DFT results

With PBEsol+DMFT, we obtain for GaPdMg [P6̄m2] an electronic heat capacity coefficient γ of 2.022 mJ/(mol K²). With a learned potential, harmonic, on a structure that the potential relaxed and DFT didn't, we obtain for Zn₃MgO₄ [Pmn2₁] a ratio of the lowest phonon gap's upper edge to its lower (1 if there is no gap) by a learned potential of 1.14, a zero-point energy by a learned potential of 65.6 meV per atom and a vibrational entropy at 298 K by a learned potential of 154.4 J/(mol K). With PBEsol+DMFT, we obtain for Ti2Cu3 [Cmcm] (+4.5% shear strain between [001] and [100]) an electronic heat capacity coefficient γ of 29.070 mJ/(mol K²). With r2SCAN, we obtain for GaSc₅Si₂ [I4/mcm] an energy above hull of 29 meV/atom, a cohesive energy of 4.75 eV/atom, a states at Fermi level of 0.57 per eV per atom, an unenhanced Sommerfeld coefficient of 10.72 mJ/(mol K²) and a density of 3.64 g/cm³. Calculations on CuPtSb [Cmce] with r2SCAN yield an energy above hull of 102 meV/atom, a cohesive energy of 4.29 eV/atom, a states at Fermi level of 0.34 per eV per atom, an unenhanced Sommerfeld coefficient of 2.43 mJ/(mol K²), a density of 11.96 g/cm³ and a formation energy with spin-orbit coupling of -0.223 eV/atom. With r2SCAN, we obtain for BiSn₆Ba₂ [P3̄m1] an energy above hull of 84 meV/atom, a cohesive energy of 3.28 eV/atom, a states at Fermi level of 0.48 per eV per atom, an unenhanced Sommerfeld coefficient of 10.26 mJ/(mol K²), a density of 6.82 g/cm³ and a formation energy with spin-orbit coupling of -0.395 eV/atom. Calculations on YCa₈ [I4/mmm] with r2SCAN yield an energy above hull of 52 meV/atom, a cohesive energy of 2.26 eV/atom, a states at Fermi level of 1.16 per eV per atom, an unenhanced Sommerfeld coefficient of 24.66 mJ/(mol K²) and a density of 1.81 g/cm³. Calculations on ScHf4Ti [Amm2] (-2.4% biaxial strain in the (100) plane) with PBEsol+DMFT yield an electronic heat capacity coefficient γ of 10.950 mJ/(mol K²). With r²SCAN+rVV10, we obtain for Y3BiAs [Pnma] an energy above hull of 44 meV/atom, a cohesive energy of 4.89 eV/atom, a states at Fermi level of 0.65 per eV per atom, an unenhanced Sommerfeld coefficient of 7.70 mJ/(mol K²), a density of 6.64 g/cm³ and a formation energy with spin-orbit coupling of -1.149 eV/atom. Calculations on GaCo₂Mg₂ [P4/mbm] with r2SCAN yield an energy above hull of 77 meV/atom, a cohesive energy of 3.21 eV/atom, a states at Fermi level of 0.04 per eV per atom, an unenhanced Sommerfeld coefficient of 0.50 mJ/(mol K²) and a density of 5.19 g/cm³. Calculations on Mg2CdZnSe4 [I-42m] with harmonic phonons in HSE06 (as a correction to r²SCAN's) yield a vibrational entropy at 298 K by HSE06 of 287.2 J/(mol K), a harmonic heat capacity at 298 K by HSE06 of 187.2 J/(mol K), a ratio of the lowest phonon gap's upper edge to its lower (1 if there is no gap) by HSE06 of 1.2, a highest phonon at Γ without the LO shift by HSE06 of 291 cm⁻¹, a most imaginary phonon (negative, or 0 if there is none) by HSE06 of 0 cm⁻¹ and a lowest optical phonon at Γ (negative if imaginary) by HSE06 of 65 cm⁻¹. With r2SCAN, we obtain for Co₂₁Mn₂B₆ [Fm3̄m] a specific heat at 300 K of 0.466 J/(g K) and an electrons part of heat capacity of 20 J/(mol K). With PBEsol, we obtain for AlAu₂Mg [Fm3̄m] a lowest optical phonon at the zone centre (negative if imaginary) of 70.39 cm⁻¹, a mean linear thermal expansion coefficient at 300 K of 20.52 10⁻⁶/K, a mean Grüneisen parameter at 300 K of 2.989, a heat capacity at constant pressure at 300 K of 100.48 J/(mol K) and an entropy at 298.15 K of 168.88 J/(mol K). With r2SCAN, we obtain for WTa [Imma] an energy above hull of 0.0 meV/atom, a cohesive energy of 8.07 eV/atom, a states at Fermi level of 0.68 per eV per atom, an unenhanced Sommerfeld coefficient of 3.18 mJ/(mol K²), a density of 17.99 g/cm³ and a formation energy with spin-orbit coupling of -0.104 eV/atom. With r2SCAN, we obtain for Nb2VRu [P4/mmm] an energy above hull of 25 meV/atom, a cohesive energy of 6.21 eV/atom, a states at Fermi level of 0.56 per eV per atom, an unenhanced Sommerfeld coefficient of 5.24 mJ/(mol K²) and a density of 8.96 g/cm³. Calculations on Ga₅Ir₄Co [P4/mmm] with r2SCAN yield an energy above hull of 32 meV/atom, a cohesive energy of 5.14 eV/atom, a states at Fermi level of 0.19 per eV per atom, an unenhanced Sommerfeld coefficient of 4.5 mJ/(mol K²), a density of 14.52 g/cm³ and a formation energy with spin-orbit coupling of -0.374 eV/atom. With r2SCAN, we obtain for Zr3Ni6Ga2 [Im-3m] an energy above hull of 25 meV/atom, a cohesive energy of 5.15 eV/atom, a states at Fermi level of 0.85 per eV per atom, an unenhanced Sommerfeld coefficient of 22.1 mJ/(mol K²) and a density of 8.19 g/cm³. Calculations on Ni₂Sc₃Si₄ [Pnma] with r2SCAN yield an energy above hull of 0.0 meV/atom, a cohesive energy of 5.31 eV/atom, a states at Fermi level of 0.37 per eV per atom, an unenhanced Sommerfeld coefficient of 7.92 mJ/(mol K²) and a density of 4.40 g/cm³. With PBEsol+DMFT, we obtain for Ga₆Ni₂Co₃Rh [I4/mmm] an electronic heat capacity coefficient γ of 30.50 mJ/(mol K²). With r2SCAN, we obtain for rocksalt lithium fluoride (LiF) a vibrational entropy (50 K) of 0.4 J/(mol K), a vibrational entropy (100 K) of 4.6 J/(mol K), a vibrational entropy (200 K) of 19.8 J/(mol K), a vibrational entropy (298 K) of 34.2 J/(mol K), a vibrational entropy (600 K) of 65.0 J/(mol K) and a vibrational entropy (1000 K) of 89.6 J/(mol K). Experiment gives it a standard entropy of 35.9 J/(mol K) (cubic, 298 K). Calculations on Pt12In3Ga [P4/mmm] with r2SCAN yield an energy above hull of 8 meV/atom, a cohesive energy of 5.32 eV/atom, a states at Fermi level of 0.76 per eV per atom, an unenhanced Sommerfeld coefficient of 28.8 mJ/(mol K²), a density of 18.02 g/cm³ and a formation energy with spin-orbit coupling of -0.406 eV/atom. With r2SCAN, we obtain for LuNiGe2 [Cmcm] an energy above hull of 27 meV/atom, a cohesive energy of 4.82 eV/atom, a states at Fermi level of 0.35 per eV per atom, an unenhanced Sommerfeld coefficient of 3.32 mJ/(mol K²) and a density of 9.30 g/cm³. With r²SCAN+rVV10, we obtain for TaSe [R3̄m] an energy above hull of 62 meV/atom, a cohesive energy of 6.21 eV/atom, a states at Fermi level of 0.34 per eV per atom, an unenhanced Sommerfeld coefficient of 1.60 mJ/(mol K²), a density of 10.27 g/cm³ and a formation energy with spin-orbit coupling of -0.695 eV/atom. With r2SCAN, we obtain for Zn₂BiSbO₆ [R3] a vibrational entropy (50 K) of 25 J/(mol K), a vibrational entropy (100 K) of 73 J/(mol K), a vibrational entropy (200 K) of 162 J/(mol K), a vibrational entropy (298 K) of 234 J/(mol K), a vibrational entropy (600 K) of 388 J/(mol K) and a vibrational entropy (1000 K) of 510 J/(mol K). With r2SCAN, we obtain for ScAsO4 [P21/c] a lowest optical phonon at the zone centre (negative if imaginary) of 117.2 cm⁻¹, a mean linear thermal expansion coefficient at 300 K of 3.985 10⁻⁶/K, a mean Grüneisen parameter at 300 K of 0.857, a heat capacity at constant pressure at 300 K of 106.20 J/(mol K) and an entropy at 298.15 K of 90.96 J/(mol K). With r2SCAN, we obtain for Ga₂Rh₃Sc₂ [C2/m] an energy above hull of 94 meV/atom, a cohesive energy of 5.20 eV/atom, a states at Fermi level of 0.38 per eV per atom, an unenhanced Sommerfeld coefficient of 6.23 mJ/(mol K²) and a density of 7.95 g/cm³. Calculations on NiCo₃Ir [Cm] with PBEsol+DMFT yield an electronic heat capacity coefficient γ of 69.30 mJ/(mol K²). With r2SCAN, we obtain for Zn₂Cu₄VSc [P4/mmm] an energy above hull of 71 meV/atom, a cohesive energy of 3.53 eV/atom, a states at Fermi level of 0.29 per eV per atom, an unenhanced Sommerfeld coefficient of 5.52 mJ/(mol K²) and a density of 7.41 g/cm³. With r2SCAN, we obtain for SnAuSc₄N₂ [P6̄m2] an energy above hull of 123 meV/atom, a cohesive energy of 5.42 eV/atom, a states at Fermi level of 0.36 per eV per atom, an unenhanced Sommerfeld coefficient of 6.80 mJ/(mol K²), a density of 6.63 g/cm³ and a formation energy with spin-orbit coupling of -1.380 eV/atom. Calculations on sodium tetrachlorogallate (NaGaCl4) [P2₁2₁2₁] with r²SCAN+rVV10 yield an isochoric heat capacity (50 K) of 57.6 J/(mol K), an isochoric heat capacity (100 K) of 97.8 J/(mol K), an isochoric heat capacity (200 K) of 129.0 J/(mol K), an isochoric heat capacity (298 K) of 139.2 J/(mol K), an isochoric heat capacity (600 K) of 147.0 J/(mol K) and an isochoric heat capacity (1000 K) of 148.8 J/(mol K). With r2SCAN, we obtain for TmRh3B2 [P6/mmm] an energy above hull of 3 meV/atom, a states at Fermi level of 0.35 per eV per atom, an unenhanced Sommerfeld coefficient of 4.92 mJ/(mol K²) and a density of 10.72 g/cm³. With r2SCAN, we obtain for non-crystalline titanium-silicon-nitrogen (55 at.% Ti, 20 at.% Si and 25 at.% N) (remark: a learned potential made the glass) a vibrational entropy at 300 K of 2.47 k_B per atom and a zero-point energy of 59.0 meV/atom.